We ran r2SCAN on CaAl$_{2}$O$_{4}$ (P2$_{1}$/m, no. 11) (600 K) and found that its median free path (heat carriers) is 14 nm, its median speed (heat carriers) is 4.8 km/s and its median lifetime (heat carriers) is 2.5 ps.
When TiCu$_{2}$Ga (F-43m, no. 216) is calculated with PBEsol, the resistivity at 300 K is 25.1 μΩ cm.
When electrons in BaCaMgAs2 (Cmc21) is calculated with r²SCAN with spin–orbit coupling (remark: The undoped crystal's own electrons and holes change the coefficient by 10 μV/K or more up to 10¹⁸ per cm³ at 900 K, and the second set's often at heavier doping and lower temperature too. Those values hang on the gap, and on giving electrons and holes the same relaxation time. r2SCAN usually makes a gap too narrow. HSE06 gives these bands a gap of 1.19 eV), the Seebeck coefficient at 300 K (doping 1e+18 per cm³) is -396 μV/K, the Seebeck coefficient at 300 K (doping 1e+19 per cm³) is -206 μV/K, the Seebeck coefficient at 300 K (doping 1e+20 per cm³) is -67 μV/K and the Seebeck coefficient at 300 K (doping 1e+21 per cm³) is -32 μV/K.
We ran r2SCAN on LaRuSn$_{3}$ (I4mm, no. 107) and found that its electrons per atom (filled shells, La 5d) is 2.1, its band centre from the Fermi level (filled shells, La 5d) is -2.26 eV, its electrons per atom (filled shells, La 4f) is 0.2, its band centre from the Fermi level (filled shells, La 4f) is -1.34 eV, its electrons per atom (filled shells, Ru 4d) is 7.6 and its band centre from the Fermi level (filled shells, Ru 4d) is -2.08 eV.